{"compound": "magnesium thioaluminate (MgAl2S4)", "space_group": "P-42m", "method": "r²SCAN", "ΔHf [eV/atom]": -1.40}
{"compound": "mullite-type Al5O9B", "method": "r²SCAN", "average Bader volume of Al [Å^3]": 3.4, "average Bader volume of B [Å^3]": 1.7, "average Bader volume of O [Å^3]": 15.6}
{"compound": "Zn5CuHf6", "space_group": "C2/m", "system": "Hf_{Zn} (q = 0) (site 3 of 3), simulation box of 24 atoms", "method": "HSE06", "density of states within about 0.4 eV of the Fermi energy [states/eV per atom]": 0.704}
{"compound": "AuPd2Zr2", "space_group": "Cmcm", "method": "r²SCAN", "density of states at the Fermi level [per eV per atom]": 0.57}
{"compound": "MnRh2Al4", "space_group": "R-3m", "method": "LDA", "density of states within about 0.2 eV of the Fermi energy [states/eV per atom]": 0.371, "electron spin polarization in an energy window around EF [%]": -21.55, "highest spin moment of any atom [μ_B]": 2.794}
{"compound": "Mn5CoSn6", "space_group": "Immm", "method": "GGA-PBEsol", "ΔHf [eV/atom]": -0.05}
{"compound": "Sc3MgGeN5", "space_group": "Pm", "method": "r²SCAN", "largest atom-resolved magnetic moment [μ_B]": 0.41, "volume magnetization μ0M [T]": 0.01, "modulus of the electron spin polarization P(EF) [%]": 34, "magnetic energy difference ΔE = E_other − EFM (lowest-energy other order) [meV per magnetic atom]": 4}
{"compound": "Ir2Nb2GeSi", "space_group": "Pm", "method": "r²SCAN shifted to the HSE06 gap", "theoretical offset of the absorption onset above the band gap [eV]": 0.65, "direct absorption onset at α = 10 μm⁻¹ [eV]": 2.22, "direct optical absorption coefficient α at λ = 589 nm [per μm]": 7.2, "ideal solar cell efficiency η (thickness L = 0.5 μm, direct absorption) [%]": 15.2}
{"compound": "AcZn2PN4", "space_group": "I-42m", "method": "r²SCAN", "ΔHf [eV/atom]": -0.81}
{"compound": "ZrIn2Br2Cl4", "space_group": "C2/m", "method": "r²SCAN+rVV10", "average Bader volume of In [Å^3]": 30.0, "average Bader volume of Zr [Å^3]": 11.8, "average Bader volume of Br [Å^3]": 34.4, "average Bader volume of Cl [Å^3]": 29.6}
{"compound": "a-Ta2O5-TiO2-PbO (33.3 mol% Ta2O5 and 20 mol% PbO, balance TiO2)", "method": "r²SCAN+rVV10", "remark": "a learned potential made the glass; this method failed its lab check; its conductivities tend to be low", "harmonic Allen-Feldman heat conductivity at 300 K [W m⁻¹ K⁻¹]": 0.684, "thermal diffusivity at 300 K [mm²/s]": 0.302}
{"compound": "GaIrV", "space_group": "Cmcm", "method": "r²SCAN+SOC", "anisotropy constant K [MJ/m³]": 4.27, "magneto-crystalline anisotropy energy E_MCA [meV per magnetic atom]": 1.1}